{"compound": "LiCuGa2S4", "space_group": "I-4, no. 82", "method": "r2SCAN", "energy above hull [meV/atom]": 4, "cohesive energy [eV/atom]": 3.82, "density [g/cm³]": 3.67}
{"compound": "ScTaV2O6", "space_group": "R3, no. 146", "method": "r2SCAN+U", "energy above hull [meV/atom]": 6, "density [g/cm³]": 6.24, "formation energy with spin-orbit coupling [eV/atom]": -2.993}
{"compound": "KSn2Se4", "space_group": "Cm", "measured": "KSn2Se4 (monoclinic): density 4.38 g/cm³ (single crystal, calculated from X-ray cell)", "method": "r2SCAN+rVV10", "energy above hull [meV/atom]": 17, "cohesive energy [eV/atom]": 3.37, "density [g/cm³]": 4.35, "formation energy with spin-orbit coupling [eV/atom]": -0.699}
{"compound": "C7H17NO7S", "space_group": "P-1, no. 2", "method": "r2SCAN+rVV10", "energy above hull [meV/atom]": 171, "cohesive energy [eV/atom]": 4.24, "density [g/cm³]": 1.67}
{"compound": "ZnVO(SeO3)2", "space_group": "P21/c", "measured": "ZnVO(SeO3)2 (monoclinic): density 4.131 g/cm³ (calculated from cell, X-ray)", "method": "r2SCAN+U", "energy above hull [meV/atom]": 0.0, "density [g/cm³]": 4.13}
{"compound": "Rb2CoF4", "space_group": "I4/mmm, no. 139", "method": "r2SCAN+U", "energy above hull [meV/atom]": 0.0, "density [g/cm³]": 4.33}
{"compound": "CsSrI3", "space_group": "Cmcm, no. 63", "measured": "CsSrI3 (Cmcm): density 4.25 g/cm³ (single crystal, Eu-doped)", "method": "r2SCAN+rVV10", "energy above hull [meV/atom]": 0.0, "cohesive energy [eV/atom]": 3.33, "density [g/cm³]": 4.30, "formation energy with spin-orbit coupling [eV/atom]": -1.893}
{"compound": "Na2NiV2O4F6·2H2O", "space_group": "P21/c, no. 14", "method": "r2SCAN+U", "energy above hull [meV/atom]": 0.0, "density [g/cm³]": 3.20}
{"compound": "LiMnP2O7", "space_group": "C2, no. 5", "method": "r2SCAN+U", "energy above hull [meV/atom]": 0.0, "density [g/cm³]": 3.35}
{"compound": "NpCl2F5", "space_group": "P-1, no. 2", "method": "r2SCAN+rVV10", "energy above hull [meV/atom]": 48, "cohesive energy [eV/atom]": 4.20, "density [g/cm³]": 4.44, "formation energy with spin-orbit coupling [eV/atom]": -2.716}
{"compound": "Li4B2O5", "space_group": "C2/c, no. 15", "method": "r2SCAN", "energy above hull [meV/atom]": 41, "cohesive energy [eV/atom]": 5.42, "density [g/cm³]": 2.22}
{"compound": "CsMgPO4·6H2O", "space_group": "F-43m, no. 216", "measured": "CsMgPO4(H2O)6 (phase not stated): density 2.43 g/cm³ (298.55 K)", "method": "r2SCAN", "energy above hull [meV/atom]": 0.0, "cohesive energy [eV/atom]": 4.02, "density [g/cm³]": 2.38}
{"compound": "Sr2NiMoO6", "space_group": "I4/m, no. 87", "method": "r2SCAN+U", "energy above hull [meV/atom]": 0.0, "density [g/cm³]": 5.80}
{"compound": "Sr3(AsO4)2", "space_group": "R-3m, no. 166", "method": "r2SCAN", "energy above hull [meV/atom]": 0.0, "cohesive energy [eV/atom]": 5.12, "density [g/cm³]": 4.96}